formula; space group; method; remark; result
Si7As; P-43m, cubic; r²SCAN; -; "conventional cell volume 162.6 Å³; number of formula units Z 1"
Mg4S3Te; P3m1, trigonal; MACE-MPA-0 (machine-learned potential); -; "conventional cell volume 206.8 Å³; number of formula units Z 1"
La2NiAl4Ge2; I4/mmm, tetragonal; PBEsol; -; conventional cell volume (Z = 2) 354.7 Å³
Mo2WPt6Ni3; Cmmm, orthorhombic; EAM (force field); -; "conventional cell volume 344.0 Å³; number of atoms in the cell 24"
TbCu2Ge2; I4/mmm, tetragonal; r²SCAN; -; conventional cell volume (10 atoms) 166.8 Å³
Mg3Hg2ZnTe6; Cm, monoclinic; r²SCAN; -; "conventional cell volume 801.7 Å³; number of formula units Z 2"
Pt3Al3BC; Amm2, orthorhombic; PET-OMat-S (machine-learned potential); -; "conventional cell volume (16 atoms) 240.2 Å³; volume per atom 15.01 Å³"
SiSn; Imm2; SCAN+rVV10; -; "conventional cell volume 226.1 Å³; number of atoms in the cell 8"
Mg6Sb3As; R-3m, rhombohedral; PBEsol; -; "conventional cell volume (hexagonal axes) 820.3 Å³; number of formula units Z 3"
Nb2Ti3Mo4; P-3m1; r²SCAN; -; conventional cell volume (9 atoms) 147.1 Å³
UTa2N2; R-3m, rhombohedral; r²SCAN; -; "conventional cell volume (hexagonal axes) 206.2 Å³; number of atoms in the cell 15"
Ag2In2SSe3; C2, monoclinic; TM; doubtful: this method may have relaxed the cell to another structure than the given one; "conventional cell volume 412.7 Å³; number of formula units Z 2"
CsPbSn4; P6/mmm; r2SCAN+rVV10; -; "conventional cell volume (6 atoms) 202.8 Å³; volume per atom 33.80 Å³"
LiMgZnCoMn2O8; Pmn21, orthorhombic; r2SCAN+U; -; conventional cell volume (Z = 2) 273.8 Å³
Cs2CdHgCl6; Fm-3m, cubic; PBEsol; -; conventional cell volume (40 atoms) 1154 Å³
Zr10Co10Ga10H9; P-4, tetragonal; r²SCAN; -; conventional cell volume (Z = 1) 491.4 Å³
Al5InN4As2; Cm, monoclinic; PBEsol; -; "conventional cell volume 350.9 Å³; number of formula units Z 2"
stishovite (SiO2); P42/mnm; AM05; -; "conventional cell volume (Z = 2) 47.22 Å³; volume per atom 7.870 Å³"
BiIn24As7O56; C2, monoclinic; r²SCAN; -; conventional cell volume (176 atoms) 2031 Å³
NaB3SeO7; P21/c, monoclinic; r²SCAN; -; "conventional cell volume 611.5 Å³; number of formula units Z 4"
zuktamrurite (FeP2); -; PBE; -; "conventional cell volume 76.79 Å³; number of formula units Z 2"
Mn6Fe7; I4/mmm, tetragonal; r²SCAN; -; conventional cell volume (Z = 2) 335.9 Å³
MoSe3; P21/c, monoclinic; HSE06; -; "conventional cell volume 717.0 Å³; number of atoms in the cell 32"
TaWCSi; R3m, rhombohedral; PBEsol; -; "conventional cell volume (hexagonal axes, Z = 3) 160.2 Å³; volume per atom 13.35 Å³"
Mn3Bi2Sb; P63/mmc; r²SCAN; -; "conventional cell volume (12 atoms) 281.5 Å³; volume per atom 23.46 Å³"
CaYS2; P63/mmc, hexagonal; PBEsol; -; conventional cell volume (8 atoms) 170.3 Å³
rutile-type MoO2; -; PBEsol; -; "conventional cell volume (Z = 2) 64.71 Å³; volume per atom 10.79 Å³"
Pt5Al; Cmmm, orthorhombic; MEAM (force field); -; conventional cell volume (Z = 2) 176.2 Å³
PdCu7; Pmm2, orthorhombic; PBEsol; -; "conventional cell volume 95.52 Å³; number of formula units Z 1"
BiSb3S4Te2; Cm; MACE-MPA-0+D3(BJ) (machine-learned potential); -; "conventional cell volume (Z = 2) 531.2 Å³; volume per atom 26.56 Å³"
TiIrSn; Cm, monoclinic; r²SCAN; -; "conventional cell volume (Z = 4) 225.1 Å³; volume per atom 18.76 Å³"
SnGeSi2O8; C2, monoclinic; SevenNet-0 (machine-learned potential); -; "conventional cell volume 391.5 Å³; number of formula units Z 2"